Simulation summary

We ran PBE+U on the rubidium iron zinc oxide Rb2Fe4Zn2O7 in No. 136 and found that its unit-cell volume (30 atoms) is 435.3 Å³ and its volume per atom is 14.51 Å³. When Cs2Sb in Pnma is calculated with LAK, the unit cell volume is 1232 Å³ and the number of atoms in the cell is 24.